Y$_{4}$Pt$_{3}$Au [Pmm2]; r²SCAN; unscreened free-electron (Drude) plasma energy 4.43 eV; lowest principal unscreened plasma frequency 3.14 eV; position of the lowest plasmon resonance 12.22 eV; −ε′/ε″ (633 nm) 0.19; solar absorptivity of the opaque material 42 %; daylight transmittance of a 10 nm film 38 %
ScHfNb2C4 [R3m]; r²SCAN; unscreened free-electron (Drude) plasma energy 3.89 eV; lowest principal unscreened plasma frequency 3.78 eV; position of the lowest plasmon resonance 21.84 eV; solar absorptivity of the opaque material 51 %; daylight transmittance of a 10 nm film 31 %; width of the energy range where the principal components of Re ε differ in sign 0.00 eV
Y2Cu3Al [P63/mmc]; r²SCAN; unscreened free-electron (Drude) plasma energy 3.91 eV; lowest principal unscreened plasma frequency 3.79 eV; position of the lowest plasmon resonance 13.65 eV; −ε′/ε″ (633 nm) 0.28; solar absorptivity of the opaque material 38 %; daylight transmittance of a 10 nm film 24 %
Ca$_{8}$Pt$_{2}$Bi [C2/m]; r²SCAN; unscreened free-electron (Drude) plasma energy 2.16 eV; lowest principal unscreened plasma frequency 1.91 eV; position of the lowest plasmon resonance 10.20 eV; −ε′/ε″ (633 nm) 0.45; solar absorptivity of the opaque material 47 %; daylight transmittance of a 10 nm film 45 %
YZrNi$_{2}$ [P2$_{1}$/m]; r²SCAN; unscreened free-electron (Drude) plasma energy 3.18 eV; lowest principal unscreened plasma frequency 2.63 eV; position of the lowest plasmon resonance 13.80 eV; solar absorptivity of the opaque material 41 %; daylight transmittance of a 10 nm film 22 %; width of the energy range where the principal components of Re ε differ in sign 0.00 eV
SrYIn4O8 [R3m]; r²SCAN; unscreened free-electron (Drude) plasma energy 2.36 eV; lowest principal unscreened plasma frequency 2.15 eV; position of the lowest plasmon resonance 1.19 eV; interband threshold energy E$_{ib}$ 1.40 eV; photon-energy span of the clear window above the plasmon 0.21 eV; solar absorptivity of the opaque material 80 %
Nb6GaSn [Amm2]; r²SCAN; unscreened free-electron (Drude) plasma energy 2.95 eV; lowest principal unscreened plasma frequency 2.33 eV; position of the lowest plasmon resonance 19.89 eV; −ε′/ε″ (633 nm) 0.00; solar absorptivity of the opaque material 40 %; daylight transmittance of a 10 nm film 19 %
Y$_{2}$Cu$_{2}$SnSi [P$\bar{6}$m2]; r²SCAN; unscreened free-electron (Drude) plasma energy 2.90 eV; lowest principal unscreened plasma frequency 1.69 eV; position of the lowest plasmon resonance 14.11 eV; −ε′/ε″ (633 nm) 0.50; solar absorptivity of the opaque material 46 %; daylight transmittance of a 10 nm film 40 %
HfNb3Sn2C2 [P3m1]; r²SCAN; unscreened free-electron (Drude) plasma energy 4.86 eV; lowest principal unscreened plasma frequency 2.95 eV; position of the lowest plasmon resonance 18.16 eV; solar absorptivity of the opaque material 42 %; daylight transmittance of a 10 nm film 29 %; width of the energy range where the principal components of Re ε differ in sign 0.00 eV
Sr$_{6}$IrZn [C2/m]; r2SCAN+rVV10; unscreened free-electron (Drude) plasma energy 2.47 eV; lowest principal unscreened plasma frequency 2.36 eV; position of the lowest plasmon resonance 4.78 eV; photon-energy span of the clear window above the plasmon 0.00 eV; −ε′/ε″ (633 nm) 0.78; solar absorptivity of the opaque material 40 %
Chevrel-phase BiMo$_{6}$Se$_{8}$; r²SCAN; unscreened free-electron (Drude) plasma energy 1.44 eV; lowest principal unscreened plasma frequency 1.24 eV; position of the lowest plasmon resonance 21.46 eV; solar absorptivity of the opaque material 55 %; daylight transmittance of a 10 nm film 27 %; width of the energy range where the principal components of Re ε differ in sign 0.00 eV
TaRh$_{4}$In$_{3}$ [P4/mmm]; r²SCAN; unscreened free-electron (Drude) plasma energy 4.59 eV; lowest principal unscreened plasma frequency 4.16 eV; position of the lowest plasmon resonance 12.41 eV; solar absorptivity of the opaque material 43 %; daylight transmittance of a 10 nm film 25 %; width of the energy range where the principal components of Re ε differ in sign 0.00 eV
Ga$_{3}$Al$_{2}$ [Fdd2]; r²SCAN; unscreened free-electron (Drude) plasma energy 9.36 eV; lowest principal unscreened plasma frequency 9.14 eV; position of the lowest plasmon resonance 14.34 eV; −ε′/ε″ (633 nm) 2.3; solar absorptivity of the opaque material 10 %; daylight transmittance of a 10 nm film 8 %
Y6AuSe5 [C2/m]; r²SCAN; unscreened free-electron (Drude) plasma energy 2.35 eV; lowest principal unscreened plasma frequency 2.22 eV; position of the lowest plasmon resonance 15.30 eV; −ε′/ε″ (633 nm) 0.32; solar absorptivity of the opaque material 53 %; daylight transmittance of a 10 nm film 52 %
Y$_{2}$RuPd [P4/mmm]; r²SCAN; unscreened free-electron (Drude) plasma energy 4.84 eV; lowest principal unscreened plasma frequency 4.76 eV; position of the lowest plasmon resonance 11.25 eV; solar absorptivity of the opaque material 41 %; daylight transmittance of a 10 nm film 31 %; width of the energy range where the principal components of Re ε differ in sign 0.00 eV
Pt$_{5}$Au [P4/mmm]; r²SCAN; unscreened free-electron (Drude) plasma energy 6.56 eV; lowest principal unscreened plasma frequency 5.89 eV; −ε′/ε″ (633 nm) 0.95; solar absorptivity of the opaque material 22 %; daylight transmittance of a 10 nm film 20 %; width of the energy range where the principal components of Re ε differ in sign 0.00 eV
Ba$_{2}$Pd$_{6}$BSb [R$\bar{3}$m]; r²SCAN; unscreened free-electron (Drude) plasma energy 2.52 eV; lowest principal unscreened plasma frequency 2.40 eV; position of the lowest plasmon resonance 11.11 eV; −ε′/ε″ (633 nm) 0.01; solar absorptivity of the opaque material 49 %; daylight transmittance of a 10 nm film 36 %
NaLiSn$_{2}$S$_{4}$ [Fmm2]; r²SCAN; unscreened free-electron (Drude) plasma energy 3.50 eV; lowest principal unscreened plasma frequency 1.59 eV; position of the lowest plasmon resonance 2.57 eV; photon-energy span of the clear window above the plasmon 0.00 eV; solar absorptivity of the opaque material 65 %
Sc$_{4}$InC$_{2}$Bi [P$\bar{6}$m2]; r²SCAN; unscreened free-electron (Drude) plasma energy 4.13 eV; lowest principal unscreened plasma frequency 0.49 eV; position of the lowest plasmon resonance 13.19 eV; solar absorptivity of the opaque material 47 %; daylight transmittance of a 10 nm film 37 %; width of the energy range where the principal components of Re ε differ in sign 0.30 eV
Mg$_{2}$Pd$_{2}$Sn [Immm]; r²SCAN; unscreened free-electron (Drude) plasma energy 5.87 eV; lowest principal unscreened plasma frequency 4.48 eV; position of the lowest plasmon resonance 13.73 eV; −ε′/ε″ (633 nm) 0.37; solar absorptivity of the opaque material 37 %
Sr$_{3}$Pd$_{4}$Bi$_{2}$ [C2/m]; r2SCAN+rVV10; unscreened free-electron (Drude) plasma energy 2.94 eV; lowest principal unscreened plasma frequency 0.41 eV; position of the lowest plasmon resonance 10.53 eV; −ε′/ε″ (633 nm) 0.09; solar absorptivity of the opaque material 49 %; daylight transmittance of a 10 nm film 35 %
LaGaAl$_{2}$ [Cmcm]; r²SCAN; unscreened free-electron (Drude) plasma energy 3.69 eV; lowest principal unscreened plasma frequency 2.76 eV; position of the lowest plasmon resonance 13.35 eV; −ε′/ε″ (633 nm) 0.26; solar absorptivity of the opaque material 38 %; daylight transmittance of a 10 nm film 18 %
V$_{4}$Mo$_{2}$Al$_{3}$C$_{3}$ [C2/c]; r²SCAN; unscreened free-electron (Drude) plasma energy 3.80 eV; lowest principal unscreened plasma frequency 2.46 eV; position of the lowest plasmon resonance 19.80 eV; solar absorptivity of the opaque material 47 %; daylight transmittance of a 10 nm film 29 %; width of the energy range where the principal components of Re ε differ in sign 0.00 eV
ScCu4Zn4 [I4/mmm]; r²SCAN; unscreened free-electron (Drude) plasma energy 6.13 eV; lowest principal unscreened plasma frequency 5.41 eV; position of the lowest plasmon resonance 11.68 eV; −ε′/ε″ (633 nm) 0.70; solar absorptivity of the opaque material 30 %; daylight transmittance of a 10 nm film 25 %
Pd$_{5}$InAl$_{2}$ [I4/mmm]; r²SCAN; unscreened free-electron (Drude) plasma energy 6.12 eV; lowest principal unscreened plasma frequency 5.75 eV; position of the lowest plasmon resonance 14.89 eV; −ε′/ε″ (633 nm) 0.70; solar absorptivity of the opaque material 34 %; daylight transmittance of a 10 nm film 35 %
Mg$_{5}$Ag$_{4}$Ga$_{4}$ [I4/m]; r²SCAN; unscreened free-electron (Drude) plasma energy 5.97 eV; lowest principal unscreened plasma frequency 5.47 eV; position of the lowest plasmon resonance 11.13 eV; −ε′/ε″ (633 nm) 1.2; solar absorptivity of the opaque material 18 %; daylight transmittance of a 10 nm film 16 %
MgCu$_{6}$Al$_{8}$ [R$\bar{3}$]; r²SCAN; unscreened free-electron (Drude) plasma energy 5.24 eV; position of the lowest plasmon resonance 15.86 eV; solar absorptivity of the opaque material 39 %; daylight transmittance of a 10 nm film 14 %; width of the energy range where the principal components of Re ε differ in sign 0.00 eV; interband ε$_{2}$ averaged over 800–2500 nm 23
Sc$_{3}$MgNi$_{8}$ [R3m]; r²SCAN; unscreened free-electron (Drude) plasma energy 3.17 eV; position of the lowest plasmon resonance 9.90 eV; −ε′/ε″ (633 nm) 0.59; solar absorptivity of the opaque material 35 %; daylight transmittance of a 10 nm film 26 %; width of the energy range where the principal components of Re ε differ in sign 0.00 eV
Ba2CaMg3 [P4/mmm]; r²SCAN; unscreened free-electron (Drude) plasma energy 3.71 eV; lowest principal unscreened plasma frequency 3.40 eV; position of the lowest plasmon resonance 8.55 eV; −ε′/ε″ (633 nm) 0.31; solar absorptivity of the opaque material 37 %; daylight transmittance of a 10 nm film 36 %
Ni$_{4}$GaGe$_{3}$ [Cm]; r²SCAN; unscreened free-electron (Drude) plasma energy 4.97 eV; lowest principal unscreened plasma frequency 3.74 eV; position of the lowest plasmon resonance 17.88 eV; −ε′/ε″ (633 nm) 0.05; solar absorptivity of the opaque material 42 %; daylight transmittance of a 10 nm film 29 %
NbMoNi6 [Pmm2]; r²SCAN; unscreened free-electron (Drude) plasma energy 3.23 eV; lowest principal unscreened plasma frequency 2.21 eV; position of the lowest plasmon resonance 9.91 eV; solar absorptivity of the opaque material 38 %; daylight transmittance of a 10 nm film 10 %; width of the energy range where the principal components of Re ε differ in sign 0.00 eV
NiPtGe$_{2}$ [Pmc2$_{1}$]; r²SCAN; unscreened free-electron (Drude) plasma energy 4.34 eV; lowest principal unscreened plasma frequency 3.38 eV; position of the lowest plasmon resonance 18.95 eV; solar absorptivity of the opaque material 44 %; daylight transmittance of a 10 nm film 21 %; width of the energy range where the principal components of Re ε differ in sign 0.00 eV